With r2SCAN, we obtain for YAlB2O6 in No. 148 a conventional cell volume (hexagonal axes) of 291.9 Å³, a number of formula units Z of 3 and a volume per atom of 9.730 Å³. Calculations on AuMg23Y6 in No. 225 with r2SCAN yield a volume of the unit cell (Z = 4) of 2945 Å³ and a volume per atom of 24.54 Å³. Calculations on ZrThF8 in No. 81 with r2SCAN yield a volume of the conventional unit cell of 125.0 Å³, a number of formula units Z of 1 and a volume per atom of 12.50 Å³. With r2SCAN, we obtain for Al3P2Sb in No. 8 a unit cell volume of 557.7 Å³ and a number of formula units Z of 4. Calculations on SnGeN2 in I-42d with PET-MAD-S 1.6 (machine-learned potential) yield a cell volume V of 230.7 Å³ and a number of formula units Z of 4. Calculations on LiSi in No. 227 with r2SCAN yield a conventional cell volume of 242.3 Å³ and a number of formula units Z of 8. With r2SCAN, we obtain for Ba5B3O9Br in No. 20 a volume of the unit cell (Z = 4) of 1262 Å³. Calculations on CsMoSO6 in P312 with PBEsol (remark: doubtful) yield a volume of the unit cell (9 atoms) of 140.1 Å³ and a volume per atom of 15.57 Å³.